crystal	space group	functional	number of 5d electrons per gold atom in filled states	normalized first moment of the occupied Au 5d projected density of states about the VBM [eV]	number of 5s electrons per antimony atom in filled states	normalized first moment of the occupied Sb 5s projected density of states about the VBM [eV]	number of 5p electrons per antimony atom in filled states	normalized first moment of the occupied Sb 5p projected density of states about the VBM [eV]
Au2SbS2	C2/m, no. 12	r2SCAN+rVV10	9.5	-3.36	1.8	-8.36	2.7	-3.42